Computed values

r²SCAN+D4 gives Br₄MoO₂Zn in #5 a minimum energy spacing between the highest and second-highest valence bands near the band edge of 0.01 eV, a hole effective mass in the lightest direction of 1.56 m_0, a mh* along the heaviest direction of 3.04 m_0, an energy separation to the next band at the valence band maximum of 0.04 eV and an average in-plane mh* of 1.57 m_0. r²SCAN+D4 predicts that CdCu₃I₃Se in #164 has a minimum energy spacing between the highest and second-highest valence bands near the band edge of 0.00 eV, a hole effective mass in the lightest direction of 2.43 m_0, an energy separation to the next band at the valence band maximum of 0.00 eV and an average in-plane electron effective mass of 0.25 m_0. r²SCAN+D4 gives HNbS₂ in #194 a minimum energy spacing between the highest and second-highest valence bands near the band edge of 0.11 eV, a hole effective mass in the lightest direction of 0.73 m_0, a mh* along the heaviest direction of 1.68 m_0, an energy separation to the next band at the valence band maximum of 0.44 eV and an average in-plane mh* of 0.73 m_0. r²SCAN+D4 gives NPaS in #129 a minimum energy spacing between the highest and second-highest valence bands near the band edge of 0.00 eV, a hole effective mass in the lightest direction of 0.25 m_0, a mh* along the heaviest direction of 0.39 m_0 and an energy separation to the next band at the valence band maximum of 0.00 eV. r²SCAN+U+rVV10 gives Cl₄HgMn in #166 a minimum energy spacing between the highest and second-highest valence bands near the band edge of 0.00 eV, a hole effective mass in the lightest direction of 2.10 m_0 and an energy separation to the next band at the valence band maximum of 0.00 eV. r²SCAN+D4 predicts that ClHgI in #59 has a minimum energy spacing between the highest and second-highest valence bands near the band edge of 0.32 eV, a hole effective mass in the lightest direction of 0.47 m_0, a mh* along the heaviest direction of 8.55 m_0, an energy separation to the next band at the valence band maximum of 0.45 eV and an average in-plane electron effective mass of 0.23 m_0. r²SCAN+D4 predicts that AgAsS in Pnma has a minimum energy spacing between the highest and second-highest valence bands near the band edge of 0.31 eV, a hole effective mass in the lightest direction of 0.11 m_0, a mh* along the heaviest direction of 1.08 m_0, an energy separation to the next band at the valence band maximum of 0.43 eV, an averaged effective mass of the heavier carrier type (electron or hole) of 0.29 m_0 and an electron vs. hole anisotropy contrast of 1.1. r²SCAN+D4 predicts that 1T-germanium diiodide has a minimum energy spacing between the highest and second-highest valence bands near the band edge of 0.85 eV, a hole effective mass in the lightest direction of 1.00 m_0, a mh* along the heaviest direction of 1.51 m_0, an energy separation to the next band at the valence band maximum of 0.99 eV and an average in-plane electron effective mass of 0.25 m_0.